Calculated properties

r2SCAN run on KZnCO3F (space group P-6c2, #188) (remark: signs depend on the cell's orientation) finished: piezoelectric constant e22 = -0.10 C m⁻²
r2SCAN run on Al3Ni4Li (space group P4/mmm, #123) finished: optical absorption per unit volume of a small spherical particle in water between 400 and 700 nm = 23 μm²/μm³, optical absorption per unit volume of a small spherical particle in water between 700 and 1350 nm = 6.2 μm²/μm³